PbFCl-type BrCaF by r2SCAN+rVV10 => unit cell volume 118.7 Å³, number of atoms in the cell 6, volume per atom 19.79 Å³
Sn [Pm-3m] by PBE => unit cell volume 29.53 Å³, number of atoms in the cell 1
As2K2Pd [Cmcm] by r2SCAN => unit cell volume 564.0 Å³, number of formula units Z 4, volume per atom 28.20 Å³
HgSe4Zn3 [P-43m] by r2SCAN-L => unit cell volume 196.8 Å³, number of formula units Z 1, volume per atom 24.60 Å³